DFT results

When Ti3PtN (space group Pm-3m) is calculated with r2SCAN meta-GGA, the compression modulus is 217 GPa.
We ran r2SCAN meta-GGA on NiMg2LaCa (space group P4/mmm) and found that its compression modulus is 40 GPa.
We ran r2SCAN meta-GGA on Tc6MoC (space group P2_1) and found that its compression modulus is 319 GPa.
When ZnMgGe (space group P6_3/mmc) is calculated with PET-OMAD-S (machine-learned potential), the compression modulus is 57 GPa.
We ran HSE06 hybrid DFT on Ir2Ti2Ca (space group I4/mmm) and found that its compression modulus is 140 GPa.
When GaTi4C2Se (space group P-6m2) is calculated with PET-MAD-S 1.6 (machine-learned potential), the compression modulus is 140 GPa.
When Ni2K3O4 (space group Cmcm) is calculated with r2SCAN+U, the compression modulus is 48 GPa.
When HfRh2Si (space group Cmcm) is calculated with r2SCAN meta-GGA, the compression modulus is 218 GPa.
We ran r2SCAN+rVV10 on C8H6BrCl3O (space group P-1) and found that its compression modulus is 11 GPa.
We ran r2SCAN meta-GGA on InPd3Mg2La3 (space group Amm2) and found that its compression modulus is 68 GPa.
We ran PET-MAD-S 1.6 (machine-learned potential) on Li2SrCaBi2 (space group P-3m1) and found that its compression modulus is 29 GPa.
When In3Pd4La (space group R-3m) is calculated with r2SCAN meta-GGA, the compression modulus is 97 GPa.
When GaVCo2 (space group Fm-3m) is calculated with r2SCAN meta-GGA, the compression modulus is 212 GPa.
We ran r2SCAN meta-GGA on TcWTi2 (space group Fm-3m) and found that its compression modulus is 205 GPa.
We ran r2SCAN+U on MnCoYBaO5 (space group Cm) and found that its compression modulus is 141 GPa.
When Co2Gd2SrO7 (space group P2_1) is calculated with r2SCAN+U, the compression modulus is 155 GPa.
We ran r2SCAN meta-GGA on CoYGe2 (space group Cmcm) and found that its compression modulus is 115 GPa.
When TaCrP (space group Pnma) is calculated with r2SCAN meta-GGA, the compression modulus is 234 GPa.
When V2MgO2F6 (space group P1) is calculated with r2SCAN+U, the compression modulus is 37 GPa.
When Hf2CTe (space group P6_3/mmc) is calculated with r2SCAN meta-GGA, the compression modulus is 153 GPa.
We ran MACE-MPA-0 (machine-learned potential) on La6P5S (space group C2/m) and found that its compression modulus is 73 GPa.
When chalcopyrite lithium gallium ditelluride is calculated with r2SCAN meta-GGA, the compression modulus is 30 GPa.
When Cu2TiY (space group P4/mmm) is calculated with DFT (PBEsol), the compression modulus is 103 GPa.
We ran r2SCAN meta-GGA on Al4ZnHf (space group Cmmm) and found that its compression modulus is 104 GPa.
When Sn12EuNa10 (space group I-43m) is calculated with r2SCAN meta-GGA, the compression modulus is 24 GPa.
When orthorhombic MgCsH3 is calculated with r2SCAN meta-GGA, the compression modulus is 21 GPa.
When ZrIn2Al (space group I4/mmm) is calculated with r2SCAN meta-GGA, the compression modulus is 93 GPa.
When body-centered cubic columbium is calculated with revPBE, the compression modulus is 166 GPa. As measured, it has a bulk modulus of 170.2 GPa (bcc).
We ran r2SCAN meta-GGA on YPdAu (space group I4mm) and found that its compression modulus is 108 GPa.
When TaY3Se7 (space group Cmcm) is calculated with MACE-MPA-0 (machine-learned potential), the compression modulus is 52 GPa.
We ran DFT (PBEsol) on Hg3Se2Te (space group Imm2) and found that its compression modulus is 48 GPa.
We ran r2SCAN meta-GGA on AgLi3Se2 (space group Ibam) and found that its compression modulus is 34 GPa.